r2SCAN meta-GGA predicts that GaCrV3Se8 [No. 160] (for T = 600 K) has a lattice thermal conductivity of 2.9 W/mK, a κL (isotopically pure) of 2.9 W/mK, a κph with boundary scattering for 100 nm grains of 1.9 W/mK, a phonon thermal diffusivity of 1.5 mm²/s, a ρc_v of 1.91 MJ/(m³ K) and a heat-capacity-weighted anharmonic linewidth (% of frequency) of 2.6.
r2SCAN meta-GGA gives MgCdS2 [No. 166] (for T = 300 K) a lattice contribution to the thermal conductivity parallel to a of 2.9 W/mK, a lattice thermal conductivity along the b axis of 2.9 W/mK and a lattice thermal conductivity along the c axis of 2.5 W/mK.
r2SCAN+rVV10 predicts that CaLaPS [No. 160] (for T = 300 K) has a lattice contribution to the thermal conductivity parallel to a of 8.0 W/mK, a lattice thermal conductivity along the b axis of 8.0 W/mK and a lattice thermal conductivity along the c axis of 4.9 W/mK.
r2SCAN+rVV10 gives Ba2Cd2As3 [No. 12] (for T = 300 K) a lattice contribution to the thermal conductivity parallel to a of 1.6 W/mK, a lattice thermal conductivity along the b axis of 2.2 W/mK and a lattice thermal conductivity along the c axis of 1.7 W/mK.
r2SCAN meta-GGA gives ScTaO4 [P21/c] (at 600 K) a lattice contribution to the thermal conductivity parallel to a of 3.6 W/mK, a lattice thermal conductivity along the b axis of 4.1 W/mK and a lattice thermal conductivity along the c axis of 5.4 W/mK.
r2SCAN meta-GGA gives SmB3O6 [No. 15] (for T = 600 K) a lattice contribution to the thermal conductivity parallel to a of 4.1 W/mK, a lattice thermal conductivity along the b axis of 1.7 W/mK and a lattice thermal conductivity along the c axis of 1.8 W/mK.
r2SCAN+rVV10 predicts that Sr2ZnAsP [No. 36] (for T = 300 K) has a lattice thermal conductivity of 1.7 W/mK, a κL (isotopically pure) of 1.7 W/mK, a κph with boundary scattering for 100 nm grains of 1.3 W/mK, a phonon thermal diffusivity of 1.1 mm²/s, a ρc_v of 1.52 MJ/(m³ K) and a heat-capacity-weighted anharmonic linewidth (% of frequency) of 2.8.
r2SCAN meta-GGA gives PbCl2-type ThS2 [Pnma] (at 300 K) a lattice thermal conductivity of 2.6 W/mK, a κL (isotopically pure) of 2.6 W/mK, a κph with boundary scattering for 100 nm grains of 1.9 W/mK, a phonon thermal diffusivity of 1.5 mm²/s, a ρc_v of 1.69 MJ/(m³ K) and a heat-capacity-weighted anharmonic linewidth (% of frequency) of 2.2.